- BeInAlSe₄ in No. 82: DFT (r2SCAN) average volume per atom 24.3 Å³ per atom